DFT results

* Ti6IrNi [Pm-3]: v2-sregTM density of states within about 0.2 eV of the Fermi level 1.321 states/eV per atom
* (100) tetragonal Sn<sub>2</sub>La<sub>4</sub>O surface [I4/mmm, no. 139], 7.2 Å thick film: DFT (r2SCAN) density of states within about 0.2 eV of the Fermi level 1.168 states/eV per atom
* orthorhombic FeLa<sub>2</sub>Ge<sub>4</sub> [Amm2, no. 38]: DFT (r2SCAN) density of states within about 0.2 eV of the Fermi level 0.410 states/eV per atom, spin polarisation near the Fermi level -22.17 %, largest spin moment on one atom 2.379 μB
* tetragonal Mn<sub>2</sub>CoSc<sub>3</sub> [P4/mmm, no. 123]: PBEsol+SOC density of states within about 0.2 eV of the Fermi level 1.119 states/eV per atom, largest spin moment on one atom 2.329 μB, largest orbital moment on one atom, in size 0.021 μB